First-principles data

r2SCAN predicts that Ni6AlGe (space group P4/mmm) has a volume of the conventional unit cell of 88.16 Å³, a number of formula units Z of 1 and a volume per atom of 11.02 Å³.
r2SCAN gives TiZr2Ag (space group Cmmm) a volume of the conventional unit cell (8 atoms) of 160.6 Å³ and a volume per atom of 20.08 Å³.
LDA predicts that VGe2Sb (space group R3m) has a volume of the conventional unit cell (hexagonal axes, 12 atoms) of 230.0 Å³.
r2SCAN predicts that GdAgTe2 (space group P-421m) has a volume of the conventional unit cell of 244.1 Å³ and a number of formula units Z of 2.
PBEsol predicts that Ga2Al3P5 (space group R3m) has a volume of the conventional unit cell (hexagonal axes) of 609.7 Å³, a number of formula units Z of 3 and a volume per atom of 20.32 Å³.
PBEsol predicts that Ti4CuAu3 (space group P4mm) has a volume of the conventional unit cell of 126.4 Å³ and a number of atoms in the cell of 8.
PBE predicts that B6P5N (space group P31m) has a volume of the conventional unit cell (12 atoms) of 128.0 Å³.
rVV10 gives B1 AlN a volume of the conventional unit cell of 69.07 Å³ and a number of formula units Z of 4.
r2SCAN predicts that TbSF (space group P4/nmm) has a volume of the conventional unit cell (Z = 2) of 98.04 Å³.
PBEsol predicts that TiPtAl5 (space group P4/mmm) has a volume of the conventional unit cell of 113.7 Å³ and a number of atoms in the cell of 7.
r2SCAN+rVV10 gives CuPuBr6 (space group C2/m) a volume of the conventional unit cell of 485.4 Å³ and a number of formula units Z of 2.
rVV10 predicts that GeSi2C2 (space group R3m) has a volume of the conventional unit cell (hexagonal axes) of 410.1 Å³ and a number of atoms in the cell of 30.
r2SCAN predicts that Ba7Sn9O24 (space group R3m) has a volume of the conventional unit cell (hexagonal axes) of 1691 Å³ and a number of formula units Z of 3.
r2SCAN gives VNbCN (space group Pmm2) a volume of the conventional unit cell of 92.51 Å³, a number of formula units Z of 2 and a volume per atom of 11.56 Å³.
PET-OMat-S+D3(BJ) (machine-learned potential) gives A-type Sc2O3 a volume of the conventional unit cell of 55.08 Å³, a number of formula units Z of 1 and a volume per atom of 11.02 Å³.
r2SCAN predicts that Ba2MgRh (space group R3m) has a volume of the conventional unit cell (hexagonal axes, Z = 3) of 483.2 Å³ and a volume per atom of 40.27 Å³.
PBEsol gives In2Ga3As5 (space group R3m) a volume of the conventional unit cell (hexagonal axes) of 747.3 Å³ and a number of formula units Z of 3.
PBE predicts that Ba3PBi (space group P63/mmc) has a volume of the conventional unit cell (10 atoms) of 427.0 Å³.
HSE06 gives CaSnO3 (space group R-3) a volume of the conventional unit cell (hexagonal axes) of 400.5 Å³, a number of atoms in the cell of 30 and a volume per atom of 13.35 Å³.
PBE predicts that Nd2Ni5B4 (space group C2/m) has a volume of the conventional unit cell of 274.3 Å³ and a number of formula units Z of 2.
PBE predicts that Tl2TiO3 (space group P21/m) has a volume of the conventional unit cell (Z = 2) of 250.8 Å³.
PET-OMat-S+D3(BJ) (machine-learned potential) predicts that B3Ta3N8 (space group Pm) has a volume of the conventional unit cell (Z = 1) of 155.1 Å³.
LDA gives Sn4STe3 (space group R-3m) a volume of the conventional unit cell (hexagonal axes, 24 atoms) of 682.7 Å³.
r2SCAN predicts that LaAg5Cd7 (space group Imm2) has a volume of the conventional unit cell (26 atoms) of 543.4 Å³.